First-principles data

crystal  symmetry  system  functional  lowest zone-centre optic mode frequency (negative when imaginary) [cm^-1]
diyttrium carbide  R-3m, no. 166  -3% [0001] uniaxial strain  PET-OMat-S (machine-learned potential)  131.7